DFT results

BaMgPF [P4/nmm] was studied in r²SCAN, where its electron polaron coupling constant α equals 1.87, its electron polaron binding energy equals 64 meV, its polaron mass for electrons equals 0.74 m_e, its valence-band Fröhlich constant equals 3.53, its binding energy of the hole polaron equals 125 meV and its average longitudinal optical (LO) phonon energy equals 33 meV.
Within r²SCAN, Hf2 Pt4 Sb4 Zr1 [I-42m, #121] is found to have an electron polaron coupling constant α of 0.170, an electron polaron binding energy of 3.8 meV, a polaron mass for electrons of 0.55 m_e and an average longitudinal optical (LO) phonon energy of 22 meV.
lithium propionate [P2<sub>1</sub>/c, #14] was studied in r2SCAN+rVV10 and r2SCAN, where its electron polaron coupling constant α equals 4.59, its electron polaron binding energy equals 271 meV and its average longitudinal optical (LO) phonon energy equals 55 meV.
Within r²SCAN, ordered Sr<sub>0.5</sub>Ca<sub>0.5</sub>O<sub>2</sub> [C2, #5] is found to have an electron polaron coupling constant α of 3.92, an electron polaron binding energy of 218 meV, a valence-band Fröhlich constant of 4.48, a binding energy of the hole polaron of 249 meV and an average longitudinal optical (LO) phonon energy of 52 meV.
Within r²SCAN, CaReO4Cl·2H2O [Cmcm] is found to have an electron polaron coupling constant α of 5.24, an electron polaron binding energy of 249 meV, a polaron mass for electrons of 8.3 m_e, a valence-band Fröhlich constant of 16.5 and an average longitudinal optical (LO) phonon energy of 44 meV.
Within r²SCAN, YAP (yttrium orthoaluminate) is found to have an electron polaron coupling constant α of 3.88, an electron polaron binding energy of 329 meV, a polaron mass for electrons of 5.6 m_e, a valence-band Fröhlich constant of 3.92, a binding energy of the hole polaron of 333 meV and a hole-polaron mass m<sub>pol</sub> of 6.7 m_e.
Mg2V2O7 [P-1] was studied in r²SCAN, where its electron polaron coupling constant α equals 8.93 and its average longitudinal optical (LO) phonon energy equals 70 meV.
Zn4SeS3 [P-43m] was studied in r²SCAN, where its electron polaron coupling constant α equals 0.504, its electron polaron binding energy equals 20 meV, its polaron mass for electrons equals 0.20 m_e, its valence-band Fröhlich constant equals 1.00, its binding energy of the hole polaron equals 40 meV and its hole-polaron mass m<sub>pol</sub> equals 0.94 m_e.
Within r²SCAN, tricalcium tungstate [R-3, #148] is found to have an electron polaron coupling constant α of 3.68, an electron polaron binding energy of 298 meV, a polaron mass for electrons of 4.6 m_e and an average longitudinal optical (LO) phonon energy of 77 meV.
lithium aluminum molybdate [P-1, #2] was studied in r²SCAN, where its electron polaron coupling constant α equals 6.81 and its average longitudinal optical (LO) phonon energy equals 75 meV.
Na<sub>2</sub>H<sub>2</sub>P<sub>2</sub>O<sub>6</sub>·6H<sub>2</sub>O [C2/c, #15] was studied in r2SCAN+rVV10 and r2SCAN, where its electron polaron coupling constant α equals 3.11, its electron polaron binding energy equals 230 meV, its polaron mass for electrons equals 1.6 m_e and its average longitudinal optical (LO) phonon energy equals 72 meV.
Within r²SCAN, Ba1 F7 P1 [P-1, #2] is found to have an electron polaron coupling constant α of 5.73 and an average longitudinal optical (LO) phonon energy of 35 meV.
Within r²SCAN, Bi2 Pd1 Ru1 Zr2 [I-42d, #122] is found to have an electron polaron coupling constant α of 0.303, an electron polaron binding energy of 8.1 meV, a polaron mass for electrons of 0.74 m_e, a valence-band Fröhlich constant of 0.272, a binding energy of the hole polaron of 7.3 meV and an average longitudinal optical (LO) phonon energy of 27 meV.
Within r2SCAN+rVV10 and r2SCAN, Ba4 P4 Ti1 [P-43n, #218] is found to have an electron polaron coupling constant α of 1.60, an electron polaron binding energy of 48 meV, a polaron mass for electrons of 1.3 m_e, a valence-band Fröhlich constant of 1.83, a binding energy of the hole polaron of 55 meV and a hole-polaron mass m<sub>pol</sub> of 1.9 m_e.
Ag2 S6 Sc2 Ti1 [P-31m, #162] was studied in r²SCAN, where its electron polaron coupling constant α equals 0.982, its electron polaron binding energy equals 36 meV, its polaron mass for electrons equals 0.83 m_e, its valence-band Fröhlich constant equals 0.731, its binding energy of the hole polaron equals 26 meV and its hole-polaron mass m<sub>pol</sub> equals 0.49 m_e.
ordered Mg<sub>0.5</sub>Zn<sub>0.5</sub>SiAs<sub>2</sub> [I-4, #82] was studied in r²SCAN, where its electron polaron coupling constant α equals 0.197, its electron polaron binding energy equals 7.7 meV, its polaron mass for electrons equals 0.39 m_e, its valence-band Fröhlich constant equals 0.177 and its binding energy of the hole polaron equals 6.8 meV.